Formula & Symmetry & Theory & Result \\
\hline
La3BiO7 & Cmcm & r2SCAN & unit-cell volume (44 atoms) 691.2 Å³ \\
Lu$_2$MgTe$_4$ & Fd$\bar{3}$m, cubic & r²SCAN+rVV10 & cell volume V (56 atoms) 1866 Å³ \\
TiVCrMn & P4mm, tetragonal & PBEsol & cell volume (Z = 1) 49.28 Å³; volume per atom 12.32 Å³ \\
Ca$_3$Cu$_2$O$_5$ & Immm, orthorhombic & PET-MAD-S 1.6 (machine-learned potential) & unit cell volume (20 atoms) 241.6 Å³; volume per atom 12.08 Å³ \\
TiMoGe$_2$Si$_2$ & F222, orthorhombic & r2SCAN & conventional cell volume (24 atoms) 349.6 Å³ \\
Hg$_4$ZnSe$_2$Te$_3$ & R3m, rhombohedral & r2SCAN & conventional cell volume (hexagonal axes) 950.6 Å³; number of atoms in the cell 30 \\
Si-I & - & PW91 & cell volume (8 atoms) 164.0 Å³ \\
ordered GaAs$_{0.5}$Sb$_{0.5}$ & R3m, rhombohedral & PET-MAD-S 1.6 (machine-learned potential) & conventional cell volume (hexagonal axes) 619.9 Å³; number of atoms in the cell 24; volume per atom 25.83 Å³ \\
tetragonal TiIr & - & LDA & unit cell volume 28.55 Å³; number of formula units Z 1 \\
ScGe$_2$BiS$_5$ & R3m, rhombohedral & LDA & unit-cell volume (hexagonal axes, 27 atoms) 572.4 Å³ \\
ordered InAs$_{0.75}$P$_{0.25}$ & P$\bar{4}$3m, cubic & PBEsol & conventional cell volume 220.2 Å³; number of atoms in the cell 8; volume per atom 27.52 Å³ \\
In$_2$GaAlP$_4$ & P3m1, trigonal & SevenNet-0 (machine-learned potential) & conventional cell volume 187.8 Å³; number of formula units Z 1 \\